Calculated properties

Task: estimate the HSE06 result for AlBa3Sb3 (#64).
Answer: calculated band gap 1.00 eV

Task: estimate the r²SCAN result for YCuGa (P63/mmc).
Answer: calculated band gap 0.00 eV

Q: What does HSE06 give for PmRb2Te4U (#10) (remark: 4f levels left out)?
A: The calculated band gap is 1.06 eV.

Task: estimate the GW (G₀W₀@HSE06) result for chalcopyrite zinc germanium arsenide (-2% uniaxial strain along [100]).
Answer: calculated band gap 1.30 eV
In the lab, unstrained ZnGeAs2 (I-42d) shows a band gap of 1.16 eV (thermal gap, extrapolated to 0 K, conductivity).